Simulation summary

r²SCAN+U predicts that NiCa2SbO6 [No. 2] has a calculated minimum direct energy gap of 0.68 eV. DFT (r2SCAN) gives Ga2AuLiSe4 [No. 82] a calculated minimum direct energy gap of 1.19 eV and a calculated electronic band gap Eg with SOC included of 1.12 eV. hybrid DFT (HSE06) gives MgCs2Br4 [No. 11] a calculated minimum direct energy gap of 5.39 eV and a calculated electronic band gap Eg with SOC included of 5.31 eV. hybrid DFT (HSE06) predicts that NaKCs2H4 [No. 10] has a calculated minimum direct energy gap of 3.18 eV and a calculated electronic band gap Eg with SOC included of 3.18 eV. hybrid DFT (HSE06) gives Li2HoBiS4 [P2/m] (remark: 4f levels left out) a calculated minimum direct energy gap of 3.01 eV. hybrid DFT (HSE06) predicts that Cd2SbAt [No. 122] has a calculated minimum direct energy gap of 1.03 eV, a calculated electronic band gap Eg with SOC included of 0.53 eV and a calculated lowest direct bandgap including spin-orbit interaction of 0.53 eV. hybrid DFT (HSE06) predicts that MoBaF5 [No. 19] has a calculated minimum direct energy gap of 4.48 eV. hybrid DFT (HSE06) gives VOF2 [No. 9] a calculated minimum direct energy gap of 3.27 eV. DFT (r2SCAN) predicts that ScLuO3 [No. 185] has a calculated minimum direct energy gap of 3.37 eV. r²SCAN+U gives CoNa3F7 [No. 8] a calculated minimum direct energy gap of 0.74 eV. hybrid DFT (HSE06) predicts that BeK2Po2 [No. 72] has a calculated minimum direct energy gap of 2.47 eV, a calculated electronic band gap Eg with SOC included of 1.74 eV and a calculated lowest direct bandgap including spin-orbit interaction of 1.74 eV. hybrid DFT (HSE06) gives C28H26N2Te2 [No. 2] a calculated minimum direct energy gap of 1.95 eV, a calculated electronic band gap Eg with SOC included of 1.95 eV and a calculated lowest direct bandgap including spin-orbit interaction of 1.95 eV. hybrid DFT (HSE06) gives LiNpBr6 [R-3] a calculated minimum direct energy gap of 1.92 eV. r²SCAN+rVV10 predicts that CaK2I2Cl2 [No. 139] has a calculated minimum direct energy gap of 4.67 eV and a calculated electronic band gap Eg with SOC included of 4.36 eV. r²SCANh predicts that ZrLaSbO6 [No. 33] has a calculated minimum direct energy gap of 5.20 eV, a calculated electronic band gap Eg with SOC included of 5.12 eV, a density of 6.16 g/cm3 and a formation energy with respect to competing phases of 0 meV per atom. hybrid DFT (HSE06) predicts that GaBiTe [No. 6] has a calculated minimum direct energy gap of 1.40 eV, a calculated electronic band gap Eg with SOC included of 0.60 eV and a calculated lowest direct bandgap including spin-orbit interaction of 0.77 eV.